Rb4BrClF2 in Imma by r2SCAN+rVV10 -> n-type DOS effective mass 0.43 m_e, N_c at 300 K 7.1e+18 cm^-3, splitting between the lowest and second-lowest conduction bands 1.11 eV, valence-band hole effective mass 3.5 m_e, valence-band density-of-states effective mass 6.4 m_e, effective density of states for holes at T = 300 K 4e+20 cm^-3
LaNiPoO₆ in C2 by r2SCAN+U -> n-type DOS effective mass 3.6 m_e, N_c at 300 K 1.7e+20 cm^-3, spacing of the two lowest conduction bands in the spin channel of the CBM 0.97 eV, energy distance to the bottom of the conduction band of opposite spin 0.65 eV, valence-band hole effective mass 4.4 m_e, valence-band density-of-states effective mass 3.5 m_e
Cs₂PaI₄Br₂ in C2/m by r2SCAN+rVV10 -> n-type DOS effective mass 13 m_e, N_c at 300 K 1.2e+21 cm^-3, spacing of the two lowest conduction bands in the spin channel of the CBM 0.00 eV, valence-band density-of-states effective mass 21 m_e, effective density of states for holes at T = 300 K 2.5e+21 cm^-3, separation of the two highest valence bands in the VBM spin channel 1.63 eV
AgAsS in Pnma by DFT (r2SCAN) -> n-type DOS effective mass 0.68 m_e, N_c at 300 K 1.4e+19 cm^-3, splitting between the lowest and second-lowest conduction bands 0.09 eV, valence-band hole effective mass 0.27 m_e, valence-band density-of-states effective mass 0.41 m_e, effective density of states for holes at T = 300 K 6.6e+18 cm^-3
Rb₂SnBr₄ in Cmmm by r2SCAN+rVV10 -> n-type DOS effective mass 3.1 m_e, N_c at 300 K 1.4e+20 cm^-3, splitting between the lowest and second-lowest conduction bands 1.04 eV, valence-band hole effective mass 4.2 m_e, valence-band density-of-states effective mass 7.1 m_e, effective density of states for holes at T = 300 K 4.8e+20 cm^-3
K₂TlScCl₆ in R3 by r2SCAN+rVV10 -> n-type DOS effective mass 5.8 m_e, N_c at 300 K 3.5e+20 cm^-3, splitting between the lowest and second-lowest conduction bands 0.03 eV, valence-band hole effective mass 2.3 m_e, valence-band density-of-states effective mass 2.7 m_e, effective density of states for holes at T = 300 K 1.1e+20 cm^-3
Ba2BiFeS5 in Pnma by r2SCAN+rVV10 -> n-type DOS effective mass 3.1 m_e, N_c at 300 K 1.4e+20 cm^-3, spacing of the two lowest conduction bands in the spin channel of the CBM 0.00 eV, valence-band hole effective mass 15 m_e, valence-band density-of-states effective mass 8.9 m_e, effective density of states for holes at T = 300 K 6.6e+20 cm^-3
Ba₂LaOsO₆ in Fm3̄m by DFT (r2SCAN) -> n-type DOS effective mass 1.5 m_e, N_c at 300 K 4.8e+19 cm^-3, spacing of the two lowest conduction bands in the spin channel of the CBM 0.58 eV, valence-band hole effective mass 2.0 m_e, valence-band density-of-states effective mass 3.0 m_e, effective density of states for holes at T = 300 K 1.3e+20 cm^-3
Cs₂ThI₆ in Fm3̄m by r2SCAN+rVV10 -> n-type DOS effective mass 6.4 m_e, N_c at 300 K 4.1e+20 cm^-3, splitting between the lowest and second-lowest conduction bands 0.00 eV, valence-band hole effective mass 1.2 m_e, valence-band density-of-states effective mass 4.9 m_e, effective density of states for holes at T = 300 K 2.7e+20 cm^-3
AgRhF4 in P21/c by DFT (r2SCAN) -> n-type DOS effective mass 4.4 m_e, N_c at 300 K 2.3e+20 cm^-3, splitting between the lowest and second-lowest conduction bands 0.69 eV, valence-band hole effective mass 2.4 m_e, valence-band density-of-states effective mass 2.8 m_e, effective density of states for holes at T = 300 K 1.2e+20 cm^-3